Hf4Ru5In (P4/mmm) | HSE06 hybrid DFT | cell volume (Z = 1): 167.3 Å³ | volume per atom: 16.73 Å³
Nd3SbSe3 (R3c) | r2SCAN meta-GGA | cell volume (hexagonal axes): 1133 Å³ | number of atoms in the cell: 42
Co2NiIr (I-4m2) | r2SCAN meta-GGA | cell volume: 94.72 Å³ | number of atoms in the cell: 8
FePt2 (P-62m) | PET-OMat-S (machine-learned potential) | cell volume: 129.8 Å³ | number of formula units Z: 3 | volume per atom: 14.42 Å³
Y6In2GaP3 (C2/m) | r2SCAN meta-GGA | cell volume: 616.5 Å³ | number of atoms in the cell: 24
AuInSe2 (P3m1) | DFT (PBE) | cell volume (4 atoms): 118.8 Å³
HfFe6Ge4Si2 (P6/mmm) | HSE12s (remark: doubtful: this method may have relaxed the cell to another structure than the given one) | cell volume: 191.8 Å³ | number of formula units Z: 1 | volume per atom: 14.76 Å³
HfTaIr4Zn2 (P4/mmm) | DFT (PBEsol) | cell volume (8 atoms): 119.7 Å³
Mg8V5O16 (P1) | r2SCAN meta-GGA | cell volume: 292.6 Å³ | number of atoms in the cell: 29
PtPuBr6 (C2/m) | r²SCAN+rVV10 | cell volume (16 atoms): 498.2 Å³
ScGa2BN4 (Pm) | DFT (PBE) | cell volume (8 atoms): 85.90 Å³
GaAlP2 (P-4m2) | PET-OMat-S (machine-learned potential) | cell volume: 83.52 Å³ | number of formula units Z: 1 | volume per atom: 20.88 Å³